vdW-DF2 run on Zr-Ni-In compound ZrNi2In5 (space group I4/mmm, tetragonal) finished: density of states within about 0.2 eV of the Fermi level = 0.447 states/eV per atom
DFT-r2SCAN run on V2Cu3Sb4 (vanadium copper antimonide) (space group P63/mmc, hexagonal) finished: energy of formation = -0.09 eV/atom
DFT-r2SCAN run on MgZn2As2 (magnesium zinc arsenide) (space group P-3m1, trigonal), 300 K finished: lattice thermal conductivity = 2.4 W/(m K), isotopically pure lattice thermal conductivity = 2.4 W/(m K), lattice thermal conductivity in 100 nm grains = 1.9 W/(m K), lattice thermal diffusivity = 1.2 mm²/s, isochoric heat capacity = 2.08 MJ/(m³ K), heat capacity weighted anharmonic linewidth percent of frequency = 5.7
DFT-HSE06 run on tungsten bronze Ba2NaNb5O15 (space group P4bm, tetragonal) finished: calculated band gap = 4.02 eV; vs measured: Ba2NaNb5O15 (Cmm2): band gap 3.47 eV (single crystal, indirect, undoped polydomain crystal, grown from Na-poor composition, optical absorption)
r2SCAN+rVV10 run on antimonene monolayer/Cu (111) interface finished: unrelaxed work of separation = 1.229 J/m², spacing = 2.398 Å, work function of the contact = 5.029 eV, change of vacuum level on adding the sheet = -0.837 eV
DFT-r2SCAN run on La4Ru2Ag5 (space group P2/m) finished: plasma frequency = 2.68 eV, rms Fermi velocity = 3.64 ×10⁵ m/s, resistivity times mean free path = 26.6 ×10⁻¹⁶ Ω m², lowest plasma frequency = 2.36 eV, highest plasma frequency = 2.97 eV, resistivity times mean free path along best axis = 23.2 ×10⁻¹⁶ Ω m²
r2SCAN+rVV10 run on Li2BaTiSe4 (lithium barium titanium selenide) (space group I-42m, tetragonal), (101) face finished: surface energy = 0.56 J/m2
r2SCAN+U+rVV10 run on NiSb2F12 (space group P-1) finished: net moment = 0.00 μB/atom